Simulation summary

Formula  Symmetry  Functional  Result
Al2S3  R-3c  WC  conventional cell volume (hexagonal axes, Z = 6) 522.1 Å³
Au2CuClBr2  P3m1  LDA  conventional cell volume (6 atoms) 117.0 Å³
NiSn4Sb5  Fmmm  HSE06  conventional cell volume 1060 Å³; number of formula units Z 4; volume per atom 26.51 Å³
ramanite-(Cs) (CsB5O6(OH)4·2H2O)  -  r2SCAN+rVV10  conventional cell volume 1106 Å³; number of formula units Z 4